Within SevenNet-l3i5 (machine-learned potential), Sr3Ni2O5 (space group Cmmm) (remark: doubtful: it relaxed to a cell whose proportions differ from the given one's by over 8%) is found to have a min. optical phonon freq. at Γ (imag. as negative) of -49.80 cm^-1. Within PET-MAD-S 1.6 (machine-learned potential), In5Ga2P3Bi4 (space group R3m) is found to have a min. optical phonon freq. at Γ (imag. as negative) of 18.91 cm^-1. Within PBEsol, SrPdSb (space group P-6m2) (+1% uniaxial strain along [1-100]) is found to have a min. optical phonon freq. at Γ (imag. as negative) of 89.75 cm^-1. Within PBEsol, CsSnF2Br (space group Cm, No. 8) (uniaxial strain ∥ [010]: -0.75%) is found to have a min. optical phonon freq. at Γ (imag. as negative) of 46.55 cm^-1, an average high-frequency dielectric constant of 3.294 and a mean long-wavelength refractive index of 1.815. AlInGa2As3Sb (space group Amm2, No. 38) ((001) biaxial strain, ε = +1.5%) was studied in r2SCAN, where its min. optical phonon freq. at Γ (imag. as negative) equals 36.41 cm^-1. Mo2NiGa (space group F-43m, No. 216) (with the lattice vectors of Fe2NiGa) was studied in PBEsol, where its min. optical phonon freq. at Γ (imag. as negative) equals 217.9 cm^-1. AlSn3Cu2 (space group Fmm2, No. 42) (-3.6% [010] uniaxial strain, lateral dimensions fixed) was studied in MACE-MPA-0 (machine-learned potential), where its min. optical phonon freq. at Γ (imag. as negative) equals 58.57 cm^-1. Pb2TaO4 (space group I4/mmm, No. 139) (external pressure of 2 GPa) was studied in MACE-MPA-0 (machine-learned potential), where its min. optical phonon freq. at Γ (imag. as negative) equals -70.28 cm^-1. VSe (space group P63/mmc, No. 194) (-2.4% biaxial (0001) strain at constant perpendicular cell length) was studied in MACE-MPA-0 (machine-learned potential) (remark: not the ground state), where its min. optical phonon freq. at Γ (imag. as negative) equals 169.6 cm^-1. MgZrN2 (space group R-3m, No. 166) was studied in r2SCAN, where its min. optical phonon freq. at Γ (imag. as negative) equals 164.3 cm^-1, its directionally averaged lattice thermal conductivity κ_L at 300 K equals 16.54 W/mK, its lattice thermal conductivity perpendicular to the c axis at 300 K equals 19.02 W/mK, its c-axis κ_lat at 300 K equals 11.58 W/mK and its isotropic average of the lattice thermal conductivity tensor at 300 K in the absence of isotopic disorder equals 17.11 W/mK. TaCo2B2 (space group I4/mmm, No. 139) (-2.25% biaxial (110) strain at constant perpendicular cell length) was studied in HSE03, where its min. optical phonon freq. at Γ (imag. as negative) equals 167.1 cm^-1. Within PBEsol, BaNbP2O8 (space group C2/m) (+0.75% uniaxial strain along [100]) is found to have a min. optical phonon freq. at Γ (imag. as negative) of 49.68 cm^-1. Nb4S3Se5 (space group P3m1) was studied in GFN1-xTB (tight binding) (remark: doubtful: it relaxed to a cell whose proportions differ from the given one's by over 8%), where its min. optical phonon freq. at Γ (imag. as negative) equals -41.56 cm^-1. Within HSE12s, Mg4RhAg (space group P4/mmm) is found to have a min. optical phonon freq. at Γ (imag. as negative) of 63.24 cm^-1. Within PBEsol, ZnPbF6 (space group R-3, No. 148) is found to have a min. optical phonon freq. at Γ (imag. as negative) of 108.0 cm^-1, an average high-frequency dielectric constant of 2.961 and a mean long-wavelength refractive index of 1.721. MgCd4Se5 (space group I-4, No. 82) was studied in PBEsol, where its min. optical phonon freq. at Γ (imag. as negative) equals 46.76 cm^-1.